Simulation summary

DFT-PBEsol run on MgSbSr (space group #139), at 8 GPa finished: lowest optical-branch frequency at the BZ center (negative for an imaginary mode) = 71.62 1/cm
DFT-r2SCAN run on Cd2HgSe3 (space group #9) finished: lowest optical-branch frequency at the BZ center (negative for an imaginary mode) = 23.68 1/cm
DFT (LDA) run on SnPbGe2Te6 (space group P312), -0.5% biaxial strain in the (0001) plane finished: lowest optical-branch frequency at the BZ center (negative for an imaginary mode) = 12.25 1/cm
PET-MAD-S 1.6 (machine-learned potential) run on AuF2Na (space group #194) finished: lowest optical-branch frequency at the BZ center (negative for an imaginary mode) = -55.97 1/cm
MACE-MPA-0 (machine-learned potential) run on Ag2CaSn3 (space group #191), on the lattice of BaAg2Sn3 finished: lowest optical-branch frequency at the BZ center (negative for an imaginary mode) = -38.54 1/cm
DFT-PBEsol run on gadolinium nickel borocarbide (space group #139) finished: lowest optical-branch frequency at the BZ center (negative for an imaginary mode) = 124.0 1/cm
DFT-PBEsol run on CuHfIn (space group #186) finished: lowest optical-branch frequency at the BZ center (negative for an imaginary mode) = 101.0 1/cm
DFT-PBEsol run on InPdSb (space group #156) finished: lowest optical-branch frequency at the BZ center (negative for an imaginary mode) = 82.84 1/cm
DFT-HSE06 run on Mo2Si (space group #140), +5.4% shear strain between [100] and [001] finished: lowest optical-branch frequency at the BZ center (negative for an imaginary mode) = 130.2 1/cm
PET-MAD-S 1.6 (machine-learned potential) run on EuGe2-type barium disilicide finished: lowest optical-branch frequency at the BZ center (negative for an imaginary mode) = 135.1 1/cm
DFT-PBEsol run on SrSn5Te6 (space group C2/m) finished: lowest optical-branch frequency at the BZ center (negative for an imaginary mode) = 36.69 1/cm
PET-OMat-S (machine-learned potential) run on La2Ru4Sn3Zn (space group #115) finished: lowest optical-branch frequency at the BZ center (negative for an imaginary mode) = -56.93 1/cm
PET-OMAD-S (machine-learned potential) run on niobium digermanide (space group #139), on the lattice of WGe2 finished: lowest optical-branch frequency at the BZ center (negative for an imaginary mode) = 186.6 1/cm
PET-OMat-S (machine-learned potential) run on cadmium cyanamide (space group #166), +4.5% shear strain between [0001] and [11-20] finished: lowest optical-branch frequency at the BZ center (negative for an imaginary mode) = 165.3 1/cm
DFT (LDA) run on Al2TeSe (space group P-6m2) finished: lowest optical-branch frequency at the BZ center (negative for an imaginary mode) = 22.84 1/cm
DFT-r2SCAN run on HfZrV2Ge2 (space group I4mm) finished: lowest optical-branch frequency at the BZ center (negative for an imaginary mode) = 115.5 1/cm
DFT-r2SCAN run on VB2 (space group R-3m) finished: lowest optical-branch frequency at the BZ center (negative for an imaginary mode) = 284.8 1/cm
PET-MAD-S 1.6 (machine-learned potential) run on Al2As5Ga2In (space group #119) finished: lowest optical-branch frequency at the BZ center (negative for an imaginary mode) = 53.92 1/cm
PET-MAD-S 1.6+D3(BJ) (machine-learned potential) run on CuAu-ordered copper aluminium diselenide, +0.8% uniaxial strain along [110] finished: lowest optical-branch frequency at the BZ center (negative for an imaginary mode) = 70.10 1/cm
MACE-MPA-0 (machine-learned potential) run on KS5Tl (space group #8) finished: lowest optical-branch frequency at the BZ center (negative for an imaginary mode) = 39.14 1/cm
DFT-r2SCAN run on TaV2SiC4 (space group P3m1), +2% biaxial strain in the (10-10) plane finished: lowest optical-branch frequency at the BZ center (negative for an imaginary mode) = 77.49 1/cm
PET-OMAD-S (machine-learned potential) run on AlMoRh6 (space group #123) finished: lowest optical-branch frequency at the BZ center (negative for an imaginary mode) = 121.2 1/cm
PET-OMat-S (machine-learned potential) run on HfN6Ti2Zr3 (space group #164) finished: lowest optical-branch frequency at the BZ center (negative for an imaginary mode) = 81.38 1/cm
HSE06+D3 run on carbon dioxide (space group #136) finished: lowest optical-branch frequency at the BZ center (negative for an imaginary mode) = 88.47 1/cm
r2SCAN+D3(BJ)-ATM run on BrK2O6Y (space group #225), on the lattice of K2YO6I finished: lowest optical-branch frequency at the BZ center (negative for an imaginary mode) = 137.2 1/cm, birefringence (n_e − n_o) = 0.000
PET-MAD-S 1.6+D3(BJ) (machine-learned potential) run on Hg4Mg2SSe5 (space group #156) finished: lowest optical-branch frequency at the BZ center (negative for an imaginary mode) = 17.98 1/cm
PET-OMat-S (machine-learned potential) run on CoFe2Pt3 (space group #10) finished: lowest optical-branch frequency at the BZ center (negative for an imaginary mode) = 68.48 1/cm
DFT-HSE06 run on Ru2Pt (space group P-6m2) finished: lowest optical-branch frequency at the BZ center (negative for an imaginary mode) = 59.50 1/cm
PET-OMat-S (machine-learned potential) run on C2CuLa (space group #38) finished: lowest optical-branch frequency at the BZ center (negative for an imaginary mode) = 135.8 1/cm
DFT-r2SCAN run on In4S2SeTe3 (space group #1), -1% biaxial strain in the (010) plane finished: lowest optical-branch frequency at the BZ center (negative for an imaginary mode) = 34.08 1/cm
DFT-r2SCAN run on Al3CuGaInO8 (space group #160), -1.5% biaxial strain in the (0001) plane finished: lowest optical-branch frequency at the BZ center (negative for an imaginary mode) = 93.26 1/cm
DFT-r2SCAN run on two-layer pseudowollastonite (CaSiO3) (space group C2/c) finished: lowest optical-branch frequency at the BZ center (negative for an imaginary mode) = 77.08 1/cm, mean clamped-ion dielectric constant = 2.717, orientationally averaged refractive index in the long-wavelength limit = 1.648 [experiment: refractive index 1.611 (pseudowollastonite, at 589 nm)]